Calculated properties

compound & symmetry & functional & phonon entropy at 50 K [J/(mol K)] & phonon entropy at 100 K [J/(mol K)] & phonon entropy at 200 K [J/(mol K)] & phonon entropy at 298 K [J/(mol K)] & phonon entropy at 600 K [J/(mol K)] & phonon entropy at 1000 K [J/(mol K)] \\
\hline
Mn2PdO6 & C2/m & r2SCAN+U+rVV10 & 6.3 & 23.4 & 72.0 & 125.1 & 252.0 & 360.0 \\